{"compound": "monoclinic CuMnO2", "system": "temperature: 300", "method": "Boltzmann equation in the hybrid HSE06", "mean width of the phonons, as a share of their frequency, at 300 K by the Boltzmann equation in HSE06 [%]": 1.78, "share of the lattice thermal conductivity that is tunnelling between modes at 300 K by the Boltzmann equation in HSE06 [%]": 0.54}
{"compound": "Cs2Ga2O(AsO4)2", "space_group": "P-1", "system": "temperature: 300", "method": "Boltzmann equation in the hybrid HSE06", "mean width of the phonons, as a share of their frequency, at 300 K by the Boltzmann equation in HSE06 [%]": 20.62}